Computed values

* amorphous WO3, Co on W's site, mean over sites: HSE06 (remark: this method failed its lab check; a learned potential made the glass) charge-state transition level (-4/0) referenced to the VBM 2.27 eV, charge-state transition level (-4/0) under the CBM 1.50 eV
* ZnAlSbTe [R3m], Te vacancy: r²SCAN+rVV10 with HSE06 band edges (remark: further charges may be stable) charge-state transition level (0/+2) referenced to the VBM 0.46 eV, charge-state transition level (0/+2) under the CBM 1.59 eV, charge-state transition level (-2/0) referenced to the VBM 1.23 eV, charge-state transition level (-2/0) under the CBM 0.82 eV